{"formula": "cubic Ba6Mg23", "sg": "Fm-3m, No. 225", "xc": "r²SCAN", "conventional cell volume (Z = 4) [Å³]": 3521}
{"formula": "tetragonal LuSc3In4", "sg": "I4/mmm, No. 139", "xc": "HSE", "unit cell volume (16 atoms) [Å³]": 368.5}
{"formula": "rhombohedral LaNi2In", "sg": "R-3m, No. 166", "xc": "GGA-PBEsol", "volume of the unit cell (hexagonal axes) [Å³]": 233.3, "number of atoms in the cell": 12}
{"formula": "tetragonal Ag2CdSiSe4", "sg": "I-42m, No. 121", "xc": "WC", "cell volume V (Z = 2) [Å³]": 400.4}
{"formula": "tetragonal Ba2S3", "sg": "I41md, No. 109", "xc": "vdW-DF-cx", "volume of the conventional unit cell [Å³]": 561.9, "number of atoms in the cell": 20, "volume per atom [Å³]": 28.09}
{"formula": "orthorhombic ZrGeO4", "sg": "Cmmm, No. 65", "xc": "MACE-MPA-0 (machine-learned potential)", "unit cell volume [Å³]": 138.4, "number of formula units Z": 2}
{"formula": "trigonal Ge2SiC", "sg": "P3m1, No. 156", "xc": "PET-MAD-S 1.6 (machine-learned potential)", "cell volume [Å³]": 129.0, "number of atoms in the cell": 8, "volume per atom [Å³]": 16.12}
{"formula": "monoclinic MnRh3Ga2", "sg": "P2/m, No. 10", "xc": "r²SCAN", "unit cell volume [Å³]": 81.98, "number of formula units Z": 1, "volume per atom [Å³]": 13.66}
{"formula": "tetragonal Li4TiS4", "sg": "I-42m, No. 121", "xc": "WC", "unit cell volume [Å³]": 365.1, "number of atoms in the cell": 18}
{"formula": "tetragonal KMg4Bi3", "sg": "P4/mmm, No. 123", "xc": "WC", "conventional cell volume (Z = 1) [Å³]": 252.3}
{"formula": "InGa3O6", "sg": "Cm", "xc": "r²SCAN", "cell volume [Å³]": 234.3, "number of formula units Z": 2, "volume per atom [Å³]": 11.71}
{"formula": "ZrNiSn half-Heusler", "xc": "PET-OMAD-S (machine-learned potential)", "unit cell volume (12 atoms) [Å³]": 223.4}
{"formula": "orthorhombic Pt4Au", "sg": "Immm, No. 71", "xc": "r²SCAN", "volume of the conventional unit cell (Z = 2) [Å³]": 157.0, "volume per atom [Å³]": 15.70}
{"formula": "RuPtNi3Al3", "sg": "Amm2", "xc": "GGA-PBEsol", "cell volume [Å³]": 198.3, "number of formula units Z": 2}
{"formula": "hexagonal ZrCuP", "sg": "P-62m, No. 189", "xc": "GGA-PBE", "volume of the unit cell [Å³]": 136.6, "number of atoms in the cell": 9}
{"formula": "tetragonal Na2HfF6", "sg": "P42/mnm, No. 136", "xc": "r²SCAN", "unit cell volume [Å³]": 260.8, "number of atoms in the cell": 18}